* VRuAg2 in P4/nmm, #129: r2SCAN L* value 83, a* (CIELAB colour) 0.00, CIELAB b* (+ yellow, − blue) 1, C* 1
* ZrNiCuZn in F-43m, #216, cobalt at the nickel position, site fraction 1/8: PBEsol substitutional energy 0.5 eV
* Mg2RhIn in Cmcm: SevenNet-0 (machine-learned potential) largest normal-mode wavenumber at the simulation cell's Brillouin-zone center 324.5 1/cm, alloy formation enthalpy from the P63/mmc parent compounds Rh3In and Mg3In -252.5 meV/atom
* K2ZnBr4 in P21: HSE06 calculated lowest direct bandgap 5.03 eV, calculated band gap with SOC 4.93 eV
* Hg2CdO2(SO4) in P-1, #2, hole-type charge carriers: HSE06+SOC maximum power factor divided by relaxation time at room temperature 6.4 ×10¹⁰ W/(m K² s), maximum power factor divided by relaxation time at 600 K 13 ×10¹⁰ W/(m K² s), maximum power factor divided by relaxation time at 900 K 15 ×10¹⁰ W/(m K² s)
* Ag12Cd12Ga11CmTe36 in Cm, #8: r2SCAN+rVV10 density 5.98 g/cm3, E_hull (compound itself excluded from the hull) 36 meV/atom, crystal binding energy relative to isolated atoms 2.90 eV atom⁻¹
* glassy Zr68Si32: r2SCAN (remark: a learned potential made the glass) KG electrical resistivity at room temperature 200 micro-ohm cm
* PbRh2S6 in P-31m, #162: r2SCAN density of states within about 0.2 eV of the Fermi energy 0.513 states/eV per atom
* Ba3PtSe2 in Immm, #71: r2SCAN+rVV10 vib. free energy (50 K) 15 meV/atom, vib. free energy (100 K) 6 meV/atom, vib. free energy (200 K) -26 meV/atom, vib. free energy (298 K) -71 meV/atom, vib. free energy (600 K) -252 meV/atom, vib. free energy (1000 K) -552 meV/atom
* strontium yttrium ruthenate in P21/c, #14: r2SCAN max. phonon frequency 758 1/cm, ⟨ω_ph⟩ 307 1/cm, Debye temperature Θ_D based on the mean phonon frequency ⟨ω⟩ 589 K, largest gap in the phonon spectrum 119 1/cm, zero-point energy 57.1 meV/atom, isochoric specific heat capacity (298 K) 0.439 kJ/(kg K)
* Ti2CCl2–HfS2 monolayer interface: r2SCAN+rVV10 with HSE06 band edges (remark: this method failed a lab check: a barrier's change between two contacts, against spectra) n-type SBH 0.253 eV, p-type SBH 1.80 eV
* tetragonal hafnia, vanadium at the hafnium position, with 25% vanadium: optB86b-vdW+U+SOC calculated widest gap in the density of states around E_F 1.471 eV, calculated ε(lowest unoccupied) − ε(highest occupied) 1.471 eV; vs experiment: undoped HfO2 (monoclinic, P21/c): band gap 5.7 eV
* CaLu2O4 in Pnma: DD-r2SCANH with spin-orbit coupling DD-r²SCANH direct–fundamental gap difference E_g,dir − E_g 0.00 eV
* B2 cesium chloride: r2SCAN+rVV10 vib. free energy (50 K) 15 meV/atom, vib. free energy (100 K) 6 meV/atom, vib. free energy (200 K) -27 meV/atom, vib. free energy (298 K) -72 meV/atom, vib. free energy (600 K) -255 meV/atom, vib. free energy (1000 K) -557 meV/atom
* Pd6AuSn in P4/mmm, #123: r2SCAN distance between nearest palladium atoms 2.78 Å, distance between the nearest palladium and tin atoms 2.78 Å, distance between the nearest palladium and gold atoms 2.81 Å
* SrZn(SeO3)2 in P21/c, #14: r2SCAN shifted to the HSE06 gap refractive index in the long-wavelength limit 1.77, high-frequency dielectric constant ε_∞ 3.14, RI at 589 nm 1.80, Δn (long-wavelength limit) 0.006, birefringence at 589 nm 0.006, reciprocal dispersive power 41
* Ru on AlGaSb2(110): r2SCAN areal energy density of the interface 0.948 J m-2
* Ti0.5Ta0.5Fe2 in P63/mmc, #194, statistically disordered mixed crystal: r2SCAN atomic volume 13 Å3/atom
* Nb4AlC3 in P63/mmc, dilute O solute on C's site: r2SCAN E_sol at the solubility limit 1.73 eV, ΔV 1.3 Å³ per solute atom
* Ta3NbAs4O4 in P1: r2SCAN atomic volume 16 Å3/atom
* Cu2MgGeTe4 in I-42m, #121: r2SCAN+rVV10 Bader partial charge averaged over Cu sites 0.21 e, Bader partial charge averaged over Mg sites 1.59 e, Bader partial charge averaged over Ge sites 0.43 e, Bader partial charge averaged over Te sites -0.61 e
* Te39As29Ge22Sb10 glass: r2SCAN+rVV10 (remark: a learned potential made the glass) harmonic c_V at 500 K 0.247 kJ/(kg K), harmonic c_V at 600 K 0.248 kJ/(kg K)
* Cu2In in C2/c, +1.2% biaxial strain in the (010) plane: HSE06 lowest ω_opt(Γ) (< 0 if imaginary) 46.74 1/cm
* Bi2Sn2Te5 in P-3m1, #164: HSE06+SOC undoped thermopower at room temperature with ∇T along a 105 μV K⁻¹, undoped thermopower at 600 K with ∇T along a 74 μV K⁻¹, undoped thermopower at 900 K with ∇T along a 58 μV K⁻¹, Seebeck tensor component S_cc at room temperature without doping 256 μV K⁻¹, Seebeck tensor component S_cc at 600 K without doping 285 μV K⁻¹, Seebeck tensor component S_cc at 900 K without doping 259 μV K⁻¹
* Ca3MoO6 in R-3, #148: HSE06 calculated E_gap 4.0 eV
* α-vanadium(IV) oxide sulfate, temperature: 300: r2SCAN+U r2SCAN+U BTE 4ph share of heat-carrying phonon scattering at room temperature 10.8 %, Λ_50 (r2SCAN+U phonon BTE, 300 K) 30.0 nm
* NiRh4In5 in P4/mmm: r2SCAN mean Ni Bader volume 13.9 Å3, mean Rh Bader volume 18.0 Å3, mean In Bader volume 15.2 Å3
* SbSe in R-3m, #166: rev-vdW-DF2 atomic volume 28 Å3/atom
* C12H12BrNO5 in P21: HSE06 calculated E_gap 3.2 eV
* Ba2CaZn6 in P6/mmm, #191: r2SCAN hyperbolic spectral bandwidth Δ(ħω) 0.00 eV, mean ε2 over 800–2500 nm (interband only, no Drude term) 32
* Pd5AgGe2 in Immm, #71: r2SCAN E_form -0.3 eV atom⁻¹
* TiSbO3Cl in C2/m, #12: r2SCAN+rVV10 shifted to the HSE06 gap principal index of refraction at λ = 589 nm with vibration direction 37° from c 2.28, n_b(589 nm) 2.54, refractive index at 589 nm in a direction 18° from the a axis 2.63